1. FrAlH2 [Cmcm]: r²SCAN volume of the conventional unit cell 399.8 Å³, number of atoms in the cell 16
2. ZnGa3ON3 [P3m1]: r2SCAN+rVV10 unit cell volume (8 atoms) 91.12 Å³
3. Ta2WNi [P4/mmm]: EAM (force field) unit cell volume 61.99 Å³, number of atoms in the cell 4, volume per atom 15.50 Å³
4. Mg3I2Cl4 [C2/m]: r2SCAN+rVV10 unit cell volume (Z = 2) 488.9 Å³, volume per atom 27.16 Å³
5. AgCuZnAl [P4mm]: PET-OMat-S (machine-learned potential) (remark: doubtful: it relaxed to a cell whose proportions differ from the given one's by over 8%) volume of the conventional unit cell 58.95 Å³, number of atoms in the cell 4
6. RbTl2BSe3 [P21/c]: r2SCAN+rVV10 unit cell volume 801.1 Å³, number of formula units Z 4, volume per atom 28.61 Å³
7. GeIrS4 [C2/m]: r2SCAN+rVV10 unit cell volume (Z = 2) 227.2 Å³, volume per atom 18.93 Å³
8. HgSnSe2 [P3m1]: r2SCAN+rVV10 unit-cell volume 227.0 Å³, number of formula units Z 2, volume per atom 28.38 Å³
9. Cs2TlAsBr6 [Fm-3m]: r2SCAN+rVV10 conventional cell volume 1467 Å³, number of atoms in the cell 40, volume per atom 36.67 Å³
10. CsNdTi2O6 [P4/mmm]: MACE-MPA-0 (machine-learned potential) unit cell volume 126.8 Å³, number of formula units Z 1
11. Mg10AuBi4 [I4/m]: r2SCAN+rVV10 cell volume V 800.4 Å³, number of formula units Z 2
12. Rb6Cu2Pd7S12 [P2/m]: r2SCAN+rVV10 unit cell volume 1287 Å³, number of atoms in the cell 54
13. CoRh3Te4Br4 [R3m]: rVV10 cell volume (hexagonal axes, Z = 3) 921.9 Å³, volume per atom 25.61 Å³
14. BaCa2CuSi2O8 [P-3m1]: MACE-MPA-0 (machine-learned potential) unit cell volume (14 atoms) 180.4 Å³, volume per atom 12.89 Å³
15. NaBC2O6 [C2]: r²SCAN unit cell volume (Z = 2) 232.8 Å³
16. CsPrZnTe3 [Cmcm]: r²SCAN cell volume (Z = 4) 935.5 Å³